With r2SCAN with HSE06 band edges, we obtain for H at an interstitial site in 2H-AgCoO₂ (No. 194) a (+/0) thermodynamic transition level above the valence band edge of 2.15 eV and a (+/0) thermodynamic transition level below the conduction band edge of 0.61 eV.

With r2SCAN, we obtain for Sr2RhPdGa4 (Amm2) a Sr 4d contribution to N(E_F) in states per eV per Sr atom of 0.37, a Rh 4d contribution to N(E_F) in states per eV per Rh atom of 0.52, a Pd 4d contribution to N(E_F) in states per eV per Pd atom of 0.17, a Ga 4s contribution to N(E_F) in states per eV per Ga atom of 0.048 and a Ga 4p contribution to N(E_F) in states per eV per Ga atom of 0.43.